Calculated properties

Crystal; Symmetry; System; Theory; Result
GaNb₁₀Ge; C2/m, #12; -; r²SCAN+SOC; N(E) within ~0.4 eV of EF 0.825 states/eV per atom
Cr₆Zr₇; R3̄m, #166; -; r²SCAN; N(E) within ~0.4 eV of EF 1.157 states/eV per atom
TiCoSi; Pnma; +2% uniaxial strain along [100], other dimensions held; GGA-PBEsol; "N(E) within ~0.4 eV of EF 0.769 states/eV per atom; E(ε) − E(0) 4.265 meV/atom; uniaxial normal stress (compression negative) 5.761 GPa"
HfZr2Ti4N7; R3m; Pb substituting for Ti (site 1 of 4), 25% Pb; vdW-DF-cx; N(E) within ~0.4 eV of EF 0.278 states/eV per atom
Ga₂ZnHf; C2/m, #12; -; GGA-PBEsol; N(E) within ~0.4 eV of EF 0.274 states/eV per atom
TiSe; Pm-3m; -; LDA; N(E) within ~0.4 eV of EF 0.833 states/eV per atom
Pt2Si; I4/mmm; -; r²SCAN; "N(E) within ~0.4 eV of EF 0.256 states/eV per atom; C11 315.2 GPa; C12 217.6 GPa; C44 62.73 GPa; Hill-averaged Poisson ratio 0.361; isotropic aggregate VP 4.635 km/s"
Ba3Au4; R-3; -; rev-vdW-DF2; N(E) within ~0.4 eV of EF 0.530 states/eV per atom
AgCuHgGeTe4; C2; C2 order; GGA-PBEsol; "N(E) within ~0.4 eV of EF 0.375 states/eV per atom; ΔE relative to the I4̄ configuration 60.00 meV/atom"
In₄Ag₆Sr; P3, #143; substitutional thallium impurity at the indium site (TlIn) (11-fold site), 1 in every 12 substituted; GGA-PBEsol; N(E) within ~0.4 eV of EF 0.389 states/eV per atom
CuPt₇; Fm3̄m, #225; substitutional antimony impurity at the platinum site (SbPt) (next to 2 Cu and 10 Pt), 1 in every 28 substituted; HSEsol; N(E) within ~0.4 eV of EF 0.722 states/eV per atom
Ca4NiPt3Ga2; Cm; -; GGA-PBEsol; "N(E) within ~0.4 eV of EF 0.474 states/eV per atom; Voigt–Reuss–Hill shear modulus 36.34 GPa; E_Hill 95.21 GPa; highest Γ-point phonon frequency of the simulation cell 242.5 cm-1; ΔE_mix vs. Immm Ca₂Ni₂Ga and Immm Ca₂Pt₂Ga -5.678 meV/atom; Hill-averaged Poisson ratio 0.310"